Calculated properties

Ca2YScS4 (space group P2/m) by DFT-r2SCAN → fraction of daylight transmitted by a 10-nm-thick film 85 %, hyperbolic window width 0.00 eV, absorptive part ε2 of the interband dielectric function averaged from 800 to 2500 nm 3.1
Mn2FeCoHfZrSi4 (space group P2) by DFT-PBEsol → E_f -0.68 eV/atom
Ho on InGaAs2(001) by r²SCAN with HSE06 band edges (remark: this method failed a lab check: a barrier's change between two contacts on one III–V crystal; this method failed a lab check: a barrier's change between two nitrides or other such compounds on Si or Ge; 4f levels left out) → n-SBH -0.492 eV, p-SBH 1.01 eV
Sr₂Mg₁₂Sn₇ (space group P3̄) by DFT-r2SCAN → free-carrier plasma frequency 0.65 eV, rms Fermi velocity ⟨v_F²⟩^(1/2) 1.83 ×10⁵ m/s, product of resistivity and mean free path 250 ×10⁻¹⁶ Ω m², minimum plasma frequency 0.51 eV, max. plasma freq. 0.86 eV, best-axis ρλ 144 ×10⁻¹⁶ Ω m²
RbNaAl₂Cl₈ (space group R3̄) by r²SCAN+rVV10 → Na quadrupolar coupling constant CQ (absolute value) 0.208 MHz, highest Na NQR frequency 0.104 MHz, EFG Vzz (Al) -0.036 ×10²¹ V/m², aluminum electric field gradient (EFG) asymmetry parameter 0.00, Al quadrupolar coupling constant CQ (absolute value) 0.128 MHz, highest Al NQR frequency 0.038 MHz
Hg₂SeS (space group P4̄m2) by r²SCAN+rVV10 → average net Bader charge per Hg atom 0.51 e, average net Bader charge per Se atom -0.43 e, average net Bader charge per S atom -0.59 e
alpha-quartz-type aluminium orthophosphate by DFT-r2SCAN → electron band mass 0.52 m_0
P4/mcc TaTe4(110) on R-3c GaBO3(10-14) by r²SCAN+rVV10 → shortest distance across the interface 3.03 Å, dipole-induced potential shift at the interface -0.80 eV
Cr₂NiIr₉ (space group P4/mmm) by DFT-r2SCAN → nearest-neighbour bond length d(Cr–Ir) 2.65 Å, distance between nearest iridium atoms 2.68 Å, nearest-neighbour bond length d(Ni–Ir) 2.68 Å
W2Ga2Al7, (010) film, about 12 Å thick (on the ordered crystal's own axes), with Pb for the outermost Ga by LDA (VWN) → calculated band-gap energy 0.00 eV
CrSbBr₆ (space group C2) by r²SCAN+U+rVV10 → hole density-of-states effective mass 5.2 m_0, effective DOS Nv (T = 300 K) 3e+20 cm⁻³, E(VB) − E(VB−1) in the spin channel of the valence-band maximum 0.07 eV
C₆H₁₄N₈O₁₀S (space group C2/c) by r²SCAN+rVV10 → N 2p PDOS per atom integrated over occupied states 3.7, mean energy of the filled nitrogen 2p states measured from the valence band edge -5.64 eV, S 3p PDOS per atom integrated over occupied states 1.2, mean energy of the filled sulfur 3p states measured from the valence band edge -6.07 eV
Pd6Cu5Ga (space group Cmmm) by DFT-r2SCAN → unscreened free-electron (Drude) plasma energy 5.46 eV, lowest principal unscreened plasma frequency 5.38 eV, localized surface plasmon resonance quality factor −ε1/ε2 at 633 nm 0.50, solar absorptance of an opaque sample 36 %, fraction of daylight transmitted by a 10-nm-thick film 26 %, hyperbolic window width 0.00 eV
BeCdSi₂As₄ (space group I4̄) by DFT-r2SCAN → EFG Vzz (As) -15.1 ×10²¹ V/m², arsenic electric field gradient (EFG) asymmetry parameter 0.87, As quadrupolar coupling constant CQ (absolute value) 114 MHz, highest As NQR frequency 63.5 MHz
C11H11N3O2 (space group Cc) by r²SCAN+rVV10 → splitting of the top two valence bands 0.00 eV
Ti₂In (space group I4/mmm) by DFT-r2SCAN → DOS(EF) 0.63 per eV per atom
Zr₂Mn₃Fe (space group Ama2) by DFT-r2SCAN → cell volume per atom 16.0 Å^3/atom
Ca₆Ag₁₆N (space group Im3̄m) by DFT-r2SCAN → free-carrier plasma frequency 3.16 eV, rms Fermi velocity ⟨v_F²⟩^(1/2) 5.12 ×10⁵ m/s, product of resistivity and mean free path 27.6 ×10⁻¹⁶ Ω m²
C₁₁H₁₃ClF₃N₃O₄S₃ (space group Cc) by r²SCAN+rVV10 → EFG Vzz (Cl) 36.1 ×10²¹ V/m², chlorine electric field gradient (EFG) asymmetry parameter 0.14, Cl quadrupolar coupling constant CQ (absolute value) 71.4 MHz, highest Cl NQR frequency 35.8 MHz
GeS on HfSe3 by r²SCAN+rVV10 → interface binding energy 16.8 meV/Å^2, interlayer spacing 3.39 Å, interface dipole (ID) 0.0746 eV
YMn₃Ni₂ (space group Cmmm) by DFT-r2SCAN → real relative permittivity (n² − k²) at 633 nm -2.3, imaginary permittivity ε″ at 633 nm 21
LaCu2Ga2 (space group P4/nmm) by DFT-r2SCAN → cell volume per atom 18.3 Å^3/atom
V6WO12 (space group R-3) by DFT-PBEsol → lowest zone-center optical phonon frequency (negative if imaginary) 120.2 cm⁻¹
La2RhPdAu (space group P21/m) by DFT-r2SCAN → unscreened free-electron (Drude) plasma energy 2.95 eV, lowest principal unscreened plasma frequency 2.62 eV, energy of the lowest-lying plasmon 10.96 eV, solar absorptance of an opaque sample 47 %, fraction of daylight transmitted by a 10-nm-thick film 26 %, hyperbolic window width 0.00 eV
NbRh₂Fe (space group P4/mmm) by DFT-r2SCAN (remark: doubtful: the cell is unstable against strain in DFT) → elastic tensor component C11 202.1 GPa, elastic tensor component C12 303.2 GPa, elastic tensor component C13 138.9 GPa, elastic tensor component C33 392.3 GPa, elastic tensor component C44 75.61 GPa
Ba₂RhO₃F (space group P4/nmm) by DFT-r2SCAN → K/G 2.26, longitudinal wave speed cL 4.85 km/s, transverse speed of sound 2.56 km/s, Debye sound velocity vD 2.86 km/s, TD 337 K, amorphous limit of the lattice thermal conductivity 0.87 W/m-K
a-Sb₃₄Ge₁₈Se₂₅Te₂₃ by r²SCAN+rVV10 (remark: a learned potential made the glass; this method failed its lab check; its conductivities tend to be low) → κAF at 100 K 0.149 W/m-K, κAF at 150 K 0.156 W/m-K, κAF at 200 K 0.158 W/m-K, κAF at 250 K 0.160 W/m-K, κAF at 400 K 0.161 W/m-K, κAF at 500 K 0.161 W/m-K
BaMn₂Ti₂O₇ (space group Imm2) by r²SCAN with spin–orbit coupling → MAE density 0.13 MJ/m³, MAE 0.066 meV per magnetic atom
amorphous Zr56B25Ir14Si5 by DFT-r2SCAN (remark: a learned potential made the glass) → specific heat capacity in the harmonic approximation at 100 K 0.160 J/(g K), specific heat capacity in the harmonic approximation at 150 K 0.206 J/(g K), specific heat capacity in the harmonic approximation at 200 K 0.233 J/(g K), specific heat capacity in the harmonic approximation at 250 K 0.252 J/(g K), specific heat capacity in the harmonic approximation at room temperature 0.264 J/(g K), specific heat capacity in the harmonic approximation at 400 K 0.279 J/(g K)
NiIr2Ga3 (space group P-3m1) by DFT-r2SCAN → average QTAIM atomic volume of Ni 11.6 Å^3, average QTAIM atomic volume of Ir 18.6 Å^3, average QTAIM atomic volume of Ga 10.5 Å^3
Mg₂Rh₅GeB₂ (space group P4/mbm), (100) facet, top layer Rh, then Mg by DFT-r2SCAN → γ_surf 2.06 J/m²
RbOs₂O₆ beta-pyrochlore by DFT-r2SCAN → volume-normalised absorption cross-section of a small spherical particle in water over 400–700 nm 30 μm²/μm³, volume-normalised absorption cross-section of a small spherical particle in water over 700–1350 nm 9.2 μm²/μm³